Calculated properties

Formula & Symmetry & Theory & Result \\
\hline
intermetallic W₂Nb₃Ni & Pmmm, No. 47 & r2SCAN & conventional cell volume (6 atoms) 97.97 Å³; volume per atom 16.33 Å³ \\
MgIn₂Se₂S₂ & C2, No. 5 & HSE06 & conventional cell volume (Z = 2) 380.7 Å³ \\
AlB5N6 & P3m1 & PET-OMat-S (machine-learned potential) & conventional cell volume (12 atoms) 80.52 Å³ \\
lead silicide (PbSi₇) & Pm, No. 6 & MACE-MPA-0 (machine-learned potential) & conventional cell volume 180.1 Å³; number of formula units Z 1; volume per atom 22.51 Å³ \\
barium iron oxide (BaFeO₃) & P3̄m1, No. 164 & r²SCAN+U & conventional cell volume (Z = 2) 141.3 Å³ \\
calcium iron iodide (Ca₂FeI₆) & Fm3̄m, No. 225 & LDA & conventional cell volume (36 atoms) 1099 Å³ \\
intermetallic Ta₂NbW₂Al₄ & C2/m, No. 12 & PBEsol & conventional cell volume (18 atoms) 288.8 Å³; volume per atom 16.04 Å³ \\
galena (PbS) & Fm-3m & r²SCAN+rVV10 & conventional cell volume (Z = 4) 209.8 Å³; volume per atom 26.22 Å³ \\
intermetallic Y₂Ir₂Ga & Immm, No. 71 & r2SCAN & conventional cell volume (10 atoms) 201.0 Å³; volume per atom 20.10 Å³ \\
intermetallic TiMo₃ & Cmmm, No. 65 & r2SCAN & conventional cell volume 126.1 Å³; number of formula units Z 2 \\
magnesium silver indium selenide (Mg₂AgInSe₄) & Cm, No. 8 & r2SCAN & conventional cell volume (Z = 2) 434.1 Å³ \\
Ge₃Si₅ & P4̄m2, No. 115 & PET-OMAD-S (machine-learned potential) & conventional cell volume 167.1 Å³; number of formula units Z 1 \\
rubidium indium selenide (RbInSe₂) & C2/m, No. 12 & r2SCAN & conventional cell volume 231.6 Å³; number of formula units Z 2 \\
lead tin zinc sulfide (Pb₃Sn₂ZnS₆) & P4mm, No. 99 & PET-MAD-S 1.6 (machine-learned potential) & conventional cell volume 300.7 Å³; number of atoms in the cell 12 \\
In₂Al₃P₄Sb & R3m, No. 160 & GFN1-xTB (tight binding) & conventional cell volume (hexagonal axes) 709.9 Å³; number of formula units Z 3 \\
ScZrP2 & P4/mmm & r2SCAN & conventional cell volume 74.40 Å³; number of formula units Z 1; volume per atom 18.60 Å³ \\